Calculated properties

N-type conduction in β-tellurium trioxide was studied in PBEsol on HSE06 bands, where its total density-of-states effective mass at 300 K equals 0.52 m₀, its effective density of states (300 K) equals 0.95 ×10¹⁹ per cm³, its model-predicted Seebeck coefficient α at a doping level of 1e18 cm⁻³ and T = 300 K equals -360 uV/K, its highest model-predicted power factor (PF) at 300 K equals 3.8 μW/(cm K²), its ε_inf equals 4.30 and its static relative permittivity equals 12.9.